Simulation summary

CaAs2O4 [I4/mmm] by r²SCAN => hole effective mass mh* harmonically averaged over directions 0.540 m_e
Al4N3P [Pm] by GGA-PBEsol => hole effective mass mh* harmonically averaged over directions 0.380 m_e, GH 81.12 GPa, Hill-averaged Young's modulus 206.8 GPa, isotropic Poisson ratio (VRH) 0.275, empirical-model Hv 12.25 GPa
Cd2Sn2SiO8 [C2/m], under 7.5 GPa by r²SCAN (remark: doubtful) => hole effective mass mh* harmonically averaged over directions 1.875 m_e
Cs3RbPd2H8 [P-4] by GGA-PBEsol (remark: doubtful) => hole effective mass mh* harmonically averaged over directions 7.716 m_e